{"formula": "Sr₂RhIrO₆", "sg": "C2/m", "xc": "r²SCAN", "mean spins with what they induce (Rh) [μB]": 0.65, "mean spins with what they induce (Ir) [μB]": 1.34}
{"formula": "AgCrF₄", "sg": "Pmna", "xc": "r²SCAN+U", "mean spins with what they induce (Cr) [μB]": 3}
{"formula": "TlCrI4", "sg": "C2/c", "xc": "r²SCAN+U+rVV10", "mean spins with what they induce (Cr) [μB]": 3}
{"formula": "CaCuIrO₅", "sg": "P-1", "xc": "r²SCAN", "mean spins with what they induce (Cu) [μB]": 0.79}
{"formula": "TlPbMnCl₅", "sg": "C2/c", "xc": "r²SCAN+U+rVV10", "mean spins with what they induce (Mn) [μB]": 5}
{"formula": "Nb₂MnSi₃", "sg": "P6₃/mmc", "xc": "r²SCAN", "mean spins with what they induce (Mn) [μB]": 1.1}
{"formula": "Sr₂AgF₆", "sg": "P-1", "xc": "r²SCAN", "mean spins with what they induce (Ag) [μB]": 1}
{"formula": "HgVTeO₆", "sg": "C2/c", "xc": "r²SCAN", "mean spins with what they induce (V) [μB]": 1}
{"formula": "MgZnCoF6", "sg": "P-31c", "xc": "r²SCAN+U", "mean spins with what they induce (Co) [μB]": 3}
{"formula": "NbVCo", "sg": "Imma", "xc": "r²SCAN", "mean spins with what they induce (Co) [μB]": 0.75}
{"formula": "Ag₃RuF₆", "sg": "P2₁/c", "xc": "r²SCAN", "mean spins with what they induce (Ru) [μB]": 1}
{"formula": "MnAl₂Se₃S", "sg": "P1", "xc": "r²SCAN", "mean spins with what they induce (Mn) [μB]": 5}
{"formula": "OsHCl₆", "sg": "P-1", "xc": "r²SCAN+rVV10", "mean spins with what they induce (Os) [μB]": 3}
{"formula": "K₂Ni(CO₃)₂", "sg": "R-3m", "xc": "r²SCAN+U", "mean spins with what they induce (Ni) [μB]": 2}
{"formula": "Nd2Ir2O7", "sg": "Fd-3m", "xc": "r²SCAN", "mean spins with what they induce (Ir) [μB]": 0.93}
{"formula": "MgAu(SeO₃)₂", "sg": "C2/m", "xc": "r²SCAN", "mean spins with what they induce (Au) [μB]": 1}
{"formula": "Na₂Co(SeO₄)₂·2H₂O", "sg": "P-1", "xc": "r²SCAN+U", "mean spins with what they induce (Co) [μB]": 3}
{"formula": "Cr₂AsO₆", "sg": "P4₂/mnm", "xc": "r²SCAN", "mean spins with what they induce (Cr) [μB]": 2.5}
{"formula": "MnH₂C₆O₄S", "sg": "C2/c", "xc": "r²SCAN+rVV10", "mean spins with what they induce (Mn) [μB]": 5}
{"formula": "MnHfF₆", "sg": "C2/m", "xc": "r²SCAN+U+rVV10", "mean spins with what they induce (Mn) [μB]": 5}
{"formula": "TlBe₂CrF₈", "sg": "R-3", "xc": "r²SCAN+U", "mean spins with what they induce (Cr) [μB]": 3}
{"formula": "AgSnGeO₅", "sg": "C2/c", "xc": "r²SCAN", "mean spins with what they induce (Ag) [μB]": 1}
{"formula": "Eu₂SnO₄", "sg": "Pbam", "xc": "r²SCAN+U", "mean spins with what they induce (Eu) [μB]": 6.99}
{"formula": "FeZrF₆", "sg": "Immm", "xc": "r²SCAN+U", "mean spins with what they induce (Fe) [μB]": 4}